Simulation summary

formula; symmetry; system; method; remark; result
Ti2Fe2Rh2ZnAl; P-4m2; -; GGA-PBEsol; -; lowest optical phonon at the zone centre (negative if imaginary) 126.3 cm⁻¹
CuGa3As2Te2; P-4m2; (001) surface; the study of adsorption in HSE06+D4 (starting from r2SCAN's structures); -; adsorption energy of CO by HSE06+D4 -0.70 eV
Ba4GeBi4; P42/nmc; -; r2SCAN+rVV10; -; "states at the Fermi level per eV per atom of its element (Ba 5d) 0.075; states at the Fermi level per eV per atom of its element (Ge 4s) 0.048; states at the Fermi level per eV per atom of its element (Ge 4p) 0.016; states at the Fermi level per eV per atom of its element (Bi 6s) 0.002; states at the Fermi level per eV per atom of its element (Bi 6p) 0.19"
SnS2; R-3m; -0.8% equibiaxial strain in (0001); rVV10; -; lowest optical phonon at the zone centre (negative if imaginary) 24.40 cm⁻¹
Mg3Ga2O6; R3m; -; MACE-MPA-0 (machine-learned potential); -; formation energy -2.39 eV/atom
CaLaAgFeO6; Pc; -; r2SCAN+U; -; "hole mass (along b) 5.4 m_e; hole mass (at 19° from the normal to the ab plane) 6.2 m_e; hole mass (at 19° from a) 12 m_e"
WSeTe on PtTeSe; -; -; r2SCAN+rVV10; unreliable, as it has next to no gap; "binding energy 16.71 meV/Å²; spacing 3.659 Å; interface dipole -0.309 eV"
Ta (110) coating on LiTaO3 (10−10); -; -; r2SCAN+rVV10 with HSE06 band edges; -; electron barrier 0.75 eV
β-SnB4O7; -; Sn_{i} defect; r2SCAN with HSE06 band edges; further charges may be stable; "transition level above valence band (+4/+2) 1.91 eV; transition level below conduction band (+4/+2) 2.89 eV; transition level above valence band (+2/+1) 3.07 eV; transition level below conduction band (+2/+1) 1.72 eV; transition level above valence band (+1/0) 3.10 eV; transition level below conduction band (+1/0) 1.69 eV"
Cd4SnSe5(001); I4/mmm; 14.2 Å thick film; HSE06 hybrid DFT; doubtful: this k-mesh is coarse for a metal; work function 4.40 eV
C22H23ClN2O3; P1; -; r2SCAN+rVV10; -; "hole mass (at 12° from a) 19 m_e; hole mass (at 18° from [101]) 50 m_e"
MgCoS2; I-42d; -; r2SCAN meta-GGA; -; formation energy -1.03 eV/atom
Ge2MnTe4; R-3m; -; optB86b-vdW; -; "density of states within about 0.4 eV of the Fermi level 0.469 states/eV per atom; spin polarisation near the Fermi level 22.37 %; largest spin moment on one atom 3.427 μB"
Zr2N; P42/mnm; -; r2SCAN meta-GGA; -; bulk modulus 184 GPa
cubic Fe (110)/fcc Cu (110) junction; -; -; r2SCAN+rVV10; -; "work of separation 3.62 J/m²; shortest distance across 2.34 Å; contact potential 0.294 eV"
Na2Se2O7; P-1; -; r2SCAN meta-GGA; -; "elastic constant (C44) 12.9 GPa; elastic constant (C55) 18.6 GPa; elastic constant (C66) 15.0 GPa; elastic constant (C14) 1.9 GPa; elastic constant (C15) 1.5 GPa; elastic constant (C16) -3.2 GPa"
ZrSnS2Se2; Cm; -; r2SCAN+rVV10; -; density of states within about 0.4 eV of the Fermi level 0.153 states/eV per atom
MgCuP; Pnma; Cu_{Mg} defect; HSE06 hybrid DFT; -; "transition level above valence band (0/-1) 0.01 eV; transition level below conduction band (0/-1) 0.48 eV"
BiIn3Te6; P21/m; V_{In} defect, Wyckoff position 2e (0.46, 0.25, 0.66), at the chemical potential limit most favorable to the defect; r2SCAN+rVV10 with HSE06 band edges; further charges may be stable; formation energy with Fermi level in mid gap -0.01 eV
Zr6Ni7Sn6; P-4m2; -; r2SCAN meta-GGA; -; "shear modulus 74 GPa; Young's modulus 187 GPa"
LiMgPdSn; F-43m; 119Sn Mössbauer resonance; r2SCAN meta-GGA; -; "isomer shift against CaSnO3 or SnO2 (Sn) 1.61 mm/s; quadrupole splitting (Sn) 0.00 mm/s"
InSbSe2; P4/mmm; -; r2SCAN meta-GGA; -; volume 25.9 Å³/atom
ordered Hf0.875Zr0.125O2(101); I-4m2; outermost layer 2 O, subsurface 2 O and Hf3Zr, from the bulk band edges; HSE06 hybrid DFT; -; surface electron affinity 1.97 eV
half-Heusler TaRhSn; -; n-type carriers; r2SCAN + SOC; The undoped crystal's own electrons and holes change the coefficient by 10 μV/K or more up to 10¹⁸ per cm³ at 900 K, and the second set's often at heavier doping and lower temperature too. Those values hang on the gap, and on giving electrons and holes the same relaxation time. HSE06 gives these bands a gap of 1.45 eV; "Seebeck coefficient at 300 K (doping 1e+18 per cm³) -456 μV/K; Seebeck coefficient at 300 K (doping 1e+19 per cm³) -263 μV/K; Seebeck coefficient at 300 K (doping 1e+20 per cm³) -100 μV/K; Seebeck coefficient at 300 K (doping 1e+21 per cm³) -26 μV/K"
Y2NiB4O10; P21/c; -; r2SCAN+U; -; "elastic constant (C11) 371 GPa; elastic constant (C12) 120 GPa; elastic constant (C13) 121 GPa; elastic constant (C22) 343 GPa; elastic constant (C23) 132 GPa; elastic constant (C33) 420 GPa"
V3O2F5; Immm; at 600 K; r2SCAN+U; -; "frequency below which heat is carried in 100 nm grains (50%) 60 cm-1; frequency below which heat is carried in 100 nm grains (90%) 272 cm-1"
MoMn2; Fd-3m; -; r2SCAN meta-GGA; -; states at the Fermi level 0.66 per eV per atom
Fe6Si5; C2/m; -; r2SCAN meta-GGA; -; "mean Bader basin volume (Fe) 10.8 Å³; mean Bader basin volume (Si) 12.7 Å³"
IrSb2; P21/c; N on Sb's site, site 4e at 0.16 0.64 0.32; r2SCAN with HSE06 band edges; further charges may be stable; "zero phonon line (electron capture at charge +1) 0.55 eV; relaxation energy (electron capture at charge +1) 0.26 eV; mean phonon energy (electron capture at charge +1) 41 meV; lower bound on the Huang Rhys factor (electron capture at charge +1) 6.3; classical barrier to nonradiative capture (electron capture at charge +1) 0.08 eV"
Tb2Ni2In(001); Cmmm; outermost layer Ni2In, subsurface 2 Tb; r2SCAN meta-GGA; -; work function 4.37 eV
cubic perovskite RbHgF3; Pm-3m; -; r2SCAN meta-GGA; -; "mean Bader charge (Rb) 0.92 e; mean Bader charge (Hg) 1.32 e; mean Bader charge (F) -0.75 e"
Rb2AgF3; C2/c; -; r2SCAN shifted to the HSE06 gap; -; "onset of direct absorption at 1 per μm 4.89 eV; theoretical onset above band gap 0.75 eV; onset of direct absorption at 10 per μm 6.29 eV; direct absorption at 589 nm 0.00 per μm; efficiency of an ideal solar cell 0.5 μm thick by direct absorption 0.0 %"